First-principles data

Q: What does r2SCAN+rVV10 give for a film of LaZn(110) on cubic CuI(110) (remark: this method failed a lab check: work of separation)?
A: The work of separation is 1.38 J/m2.

Task: estimate the r2SCAN+rVV10 result for Mg(0001) bonded to Al-terminated Ti₂AlN(0001).
Answer: work of separation 1.73 J/m2, work of adhesion (capped at twice the metal surface energy) 1.33 J/m2, equilibrium wetting angle θeq 0 deg and interfacial distance 2.46 angstrom

Task: estimate the r2SCAN+rVV10 result for a film of MoO₃(100) on SnS₂(0001).
Answer: work of separation 0.163 J/m2, shortest distance across the interface 3.06 angstrom and interface dipole (ID) 0.101 eV

Task: estimate the r2SCAN+rVV10 result for a film of Y₂C₃(100) on NbO(100).
Answer: work of separation 2.57 J/m2, shortest distance across the interface 2.06 angstrom and work function difference (Y₂C₃ minus NbO) -0.265 eV

Task: estimate the r2SCAN+rVV10 result for a film of Mo₂B(101) on GdSb(100).
Answer: work of separation 2.46 J/m2, shortest distance across the interface 2.72 angstrom and work function difference (Mo₂B minus GdSb) 0.0215 eV

Task: estimate the r2SCAN+rVV10 result for a film of Ti₅Si₃(10-10) on HoMg(110).
Answer: work of separation 2.83 J/m2, shortest distance across the interface 2.76 angstrom and work function difference (Ti₅Si₃ minus HoMg) -0.0789 eV

Task: estimate the r2SCAN+rVV10 result for a film of TlAgTe(101) on SnO₂(101).
Answer: work of separation 0.919 J/m2, shortest distance across the interface 2.35 angstrom and interface dipole (ID) -1.37 eV

Q: What does r2SCAN+rVV10 give for a film of CuGaTe₂(110) on NbFeSb(110)?
A: The work of separation is 2.21 J/m2, the shortest distance across the interface is 2.52 angstrom and the interface dipole (ID) is -0.0207 eV.